- LuBiO2 (space group R-3m), holes: r²SCAN + spin-orbit coupling (remark: The undoped crystal's own electrons and holes change the coefficient by 10 μV/K or more up to 10²¹ per cm³ at 300 K, up to 10²¹ at 600 K and up to 10²¹ at 900 K, and the second set's often at heavier doping and lower temperature too. Those values, of which some even have their sign reversed, hang on the overlap, and on giving electrons and holes the same relaxation time. r2SCAN can close a real gap. HSE06 gives these bands no gap) thermopower at room temperature for a doping level of 1e+18 cm⁻³ -3 μV/K, thermopower at room temperature for a doping level of 1e+19 cm⁻³ -3 μV/K, thermopower at room temperature for a doping level of 1e+20 cm⁻³ -3 μV/K, thermopower at room temperature for a doping level of 1e+21 cm⁻³ 0 μV/K
- monoclinic Cs<sub>3</sub>NaPt<sub>2</sub>(CN)<sub>8</sub>·3H<sub>2</sub>O (space group C2/c, #15): r²SCAN+rVV10 energy spacing of the two uppermost valence bands 0.00 eV
- orthorhombic H4 Pd1 Sr1 (space group Immm, #71), +3% shear strain between [001] and [100]: r²SCAN lowest optical-branch frequency at the BZ center (negative for an imaginary mode) 106.3 cm-1, average electronic part of the relative permittivity 4.927, n<sub>∞</sub> (orientational average) 2.220
- trigonal Se1 Sn1 Te1 (space group P3m1, #156), on the lattice of PtSeTe: LDA density of states within about 0.2 eV of the Fermi energy 0.402 states/eV per atom, ⟨v<sub>F</sub>⟩ 9.687 10⁵ m/s